DFT results

HSE06 predicts that a (010)-oriented Sc2Mn2Ga2C surface in C2/m (4.9 Å slab) has a theoretical band gap of 0.00 eV. r2SCAN+DMFT at 600 K with a fixed double counting predicts that NiPd6In in Fm-3m (double counting: fixed, bands: r2scan, kelvin: 600) has a magnetic-ion contribution to the states at the poorer edge of the DMFT gap (0 if there is no gap or a wide band sets it) of 0.00 %. r²SCAN gives N on the O site in glassy Al2O3 (site average at E_F = E_v, μ values from the N2 and O2 molecules) (remark: the same calculation in HSE06 failed its lab check; a learned potential made the glass) a formation energy E^f[X^q] at q = +1 of 4.69 eV, a formation energy E^f[X^q] at q = 0 of 5.30 eV and a formation energy E^f[X^q] at q = -1 of 6.88 eV. r²SCAN gives Fe3SnGe in R-3m an rms displacement of Fe along c at 298 K of 0.083 Å, a √⟨u_⊥c²⟩ of Fe at 298 K of 0.076 Å, an rms displacement of Sn along c at 298 K of 0.070 Å, a √⟨u_⊥c²⟩ of Sn at 298 K of 0.086 Å, an rms displacement of Ge along c at 298 K of 0.091 Å and a √⟨u_⊥c²⟩ of Ge at 298 K of 0.074 Å. r²SCAN gives YPd in Pnma a width of the hyperbolic region of 0.00 eV and a ⟨ε_2^inter⟩ (800–2500 nm) of 34. r2SCAN+D3(BJ) gives Tl2O2FI in Pmm2 a cell volume per atom of 19.9 Å³ per atom. PBEsol predicts that PbZn4S5 in I4/mmm has an E_f of -0.43 eV atom⁻¹. r²SCAN predicts that TaCoRuPt in Pmmm has a tantalum 5d occupation number per atom of 3.9, a centroid of the occupied Ta 5d PDOS (E_F = 0) of -3.46 eV, a cobalt 3d occupation number per atom of 7.7, a centroid of the occupied Co 3d PDOS (E_F = 0) of -2.29 eV, a ruthenium 4d occupation number per atom of 7.4 and a centroid of the occupied Ru 4d PDOS (E_F = 0) of -2.73 eV. the Boltzmann equation for a metal (r2SCAN, scaled by Ziman's formula, with PBEsol's spin-orbit correction) gives Sc6Sb5Te in P4/mmm (spin-orbit: if heavy) a r2SCAN Ziman electron-phonon resistivity at 77 K, SOC-corrected where applicable of 3.81 μΩ cm. r2SCAN+rVV10 predicts that Ba3O in P63/mcm has a calculated density of 4.18 g/cm3, an energy relative to competing phases of 62 meV per atom, an E_coh of 3.74 eV atom⁻¹ and a density of states at the Fermi level of 0.84 per eV per atom. r2SCAN+rVV10 gives In5Bi3 in Cmmm an unscreened free-electron (Drude) plasma energy of 6.97 eV, a lowest unscreened intraband plasma energy over electric-field directions of 6.15 eV, a lowest-energy plasmon of 11.61 eV, a plasmonic quality factor −ε_1/ε_2 at 633 nm of 1.3, a solar absorptance of an opaque sample of 16 % and a luminous transmittance of a 10 nm thick film of 13 %. r2SCAN with HSE06's shift predicts that amorphous Si76Al17Zr7 oxynitride with 73% N (remark: a learned potential made the glass) has a theoretical Tauc optical gap of 3.704 eV and a RI at 633 nm of 1.995. r²SCAN gives YAgP2 in P4/nmm a ⟨ε_2^inter⟩ (800–2500 nm) of 14. r²SCAN gives LaIr2Si in Cmcm a bulk modulus K of 170 GPa. HSE06 gives HgZnAs4 in Pc a theoretical E_g (direct) of 1.26 eV. r²SCAN gives Rh3IrPt2 in P4/mmm a Fermi-level density of states g(E_F) in the presence of SOC of 1.21 per eV per atom and a cohesive energy with SOC of 5.45 eV atom⁻¹. HSE06 gives HfZrPd12In2 in I4/mmm an E_f of -0.87 eV atom⁻¹. r²SCAN predicts that ScRh2B3 in Cmcm has a ⟨ε_2^inter⟩ (800–2500 nm) of 25. r2SCAN+U predicts that K2MoO2(PO4) in Fmm2 has a theoretical E_g (direct) of 2.63 eV. r2SCAN+U predicts that Rb2KNi2F7 in I4/mmm (absolute temperature 300 K) has a median mean free path (MFP) of heat-conducting phonons of 14 nm, a thermal-conductivity-weighted median phonon group velocity of 2.4 km s⁻¹ and a median τ of heat-carrying phonons of 5.7 ps. r²SCAN gives Mg4NiPt2 in R-3m an unscreened free-electron (Drude) plasma energy of 4.94 eV, a lowest unscreened intraband plasma energy over electric-field directions of 4.44 eV, a lowest-energy plasmon of 6.92 eV, a plasmonic quality factor −ε_1/ε_2 at 633 nm of 0.66, a solar absorptance of an opaque sample of 32 % and a luminous transmittance of a 10 nm thick film of 30 %. r²SCAN gives LaZnGa in P63/mmc a gallium 4s occupation number per atom of 1.3, a centroid of the occupied Ga 4s PDOS (E_F = 0) of -6.14 eV, a gallium 4p occupation number per atom of 2.8 and a centroid of the occupied Ga 4p PDOS (E_F = 0) of -1.60 eV. r2SCAN+rVV10 predicts that CaY2Te2Se2 in P2/m has a bulk modulus K of 41 GPa. r2SCAN+rVV10 and HSE06 predicts that C14H14CoN8O2 in P21/c has an electronic part of the relative permittivity (ε_el) of 2.97, an ionic part of the relative permittivity of 1.09, a refractive index n of 1.72, a double refraction of 0.327, a sub-gap reflectivity R of 0.071 and an electronic polarisability of 35.2 Å³ per formula unit. r²SCAN predicts that a (100)-oriented Hf2NiPdGe2 surface in P-4m2 (non-spin-polarized) (remark: may be polar) has a surface energy of 2.20 J/m². r2SCAN+rVV10 predicts that Cd6Sn5As12 in I-43m has a cell volume per atom of 30.9 Å³ per atom. r2SCAN+U predicts that Tl2VO3 in Cmc21 (remark: the magnetic order is undecided) has a maximum local moment m_max of 0.72 μ_B and a magnetization of 0.05 T. r2SCAN+rVV10 predicts that C14H12Br2N2Pb in C2/c has an E above hull of 142 meV per atom, an E_coh of 5.02 eV atom⁻¹, a calculated density of 2.59 g/cm3 and an E_form (SOC) of -0.123 eV atom⁻¹. r²SCAN predicts that Hf2TcCo in Fm-3m has a net magnetic moment μ of 0.00 Bohr magnetons per atom. r2SCAN+rVV10 with HSE06 band edges gives HfSSe on HfS2 a CBO (HfSSe − HfS2) of 0.078 eV. r2SCAN+rVV10 predicts that Ag2In2SiSe6 in Cc has a cell volume per atom of 25.6 Å³ per atom. r²SCAN gives Hf4Ta2AlC5 in P-62m a net magnetic moment μ of 0.00 Bohr magnetons per atom.